Calculations on Ti substituting for Ge in Heusler FeCo2Ge in Fm-3m (1 in 8) with PBEsol+DMFT yield a maximum dynamically screened moment of a d shell in the paramagnetic state of 2.604 μB and a max. instantaneous d moment of 2.779 μB.
With PBEsol+DMFT, we obtain for HgCoC4N4Se4 in I-4, no. 82 (-0.8% (001) biaxial strain) a maximum dynamically screened moment of a d shell in the paramagnetic state of 2.783 μB and a max. instantaneous d moment of 2.836 μB.